Calculated properties

## C4H6S3 [P21/c]
HSE06 results
calculated bandgap: 3.33 eV

## (0001) Y3Ni2RuAl3 surface [P-62m], spin-restricted
r2SCAN results
surface energy σ: 1.56 J/m²

## P63mc BeO(10-10) on P63mc CdBr2(0001) [4H polytype]
r2SCAN+rVV10 results
work of separation W_sep: 0.26 J/m²
shortest interatomic distance across the interface: 3.09 Å
interfacial dipole: 0.22 eV

## La2Sn5 [Cmmm]
r2SCAN results
occupation n_5d per La atom: 2.3
lanthanum 5d band centre (filled states only, Fermi level at zero): -2.54 eV
occupation n_4f per La atom: 0.2
lanthanum 4f band centre (filled states only, Fermi level at zero): -1.24 eV
occupation n_5s per Sn atom: 1.5
tin 5s band centre (filled states only, Fermi level at zero): -7.01 eV

## PrCu3Fe4O12 [Im-3]
r2SCAN+U results
mass-specific isochoric heat capacity at 298 K: 0.510 J/g·K

## glassy Si0.72P0.28O2.14
r2SCAN+rVV10 results
remark: a learned potential made the glass; this method failed its lab check; its conductivities tend to be low
kAF (T = 100 K): 0.397 W m-1 K-1
kAF (T = 150 K): 0.551 W m-1 K-1
kAF (T = 200 K): 0.660 W m-1 K-1
kAF (T = 250 K): 0.740 W m-1 K-1
kAF (T = 400 K): 0.885 W m-1 K-1
kAF (T = 500 K): 0.939 W m-1 K-1

## TlMn3Se5 [C2/m]
r2SCAN results
DOS at the Fermi level (SOC included): 0.40 per eV per atom

## LiBiP2O7 [P21]
r2SCAN with spin–orbit coupling results
valence-band spin splitting: 6 meV
energy separation of the spin-split conduction bands: 130 meV

## CuCoF7 [Imma]
HSE06 results
calculated bandgap: 2.41 eV

## Mn2SnS6 [C2/m]
HSE06 results
calculated Eg (monolayer): 1.31 eV

## CaLaPt2Si2 [P-3m1]
r2SCAN results
L*: 80
CIELAB a* (+ red, − green): -3
b* value: 9
metric chroma C*ab: 10

## SrSnF6 [Fm-3m], Sb on Sn's site
HSE06 results
(+/0) charge transition level above the VBM: 5.61 eV
(+/0) charge transition level below the CBM: 2.48 eV
(0/-) charge transition level above the VBM: 5.91 eV
(0/-) charge transition level below the CBM: 2.19 eV

## Ti2Sn3 [Cmce]
r2SCAN results
⟨ε2^inter⟩ (800–2500 nm): 42

## Al2ZrN2 [C2/m]
HSE06+D3(BJ) results
volume: 11.1 A^3/atom

## Sr2Ru0.267Rh0.733O4 [I4/mmm], random alloy
r2SCAN results
average first-neighbour Ru–O interatomic distance: 1.95 Å
average first-neighbour Rh–O interatomic distance: 2.00 Å

## Ba2GaTaO6 [Fm-3m]
LC-ωPBE results
calculated bandgap: 11.09 eV